Crystal; Symmetry; Method; Result
zinc-blende GaP; -; PBEsol; "volume of the conventional unit cell 160.9 Å³; number of atoms in the cell 8"
Sr2CuO2Br2; I4/mmm; PBE; "unit cell volume 312.9 Å³; number of atoms in the cell 14"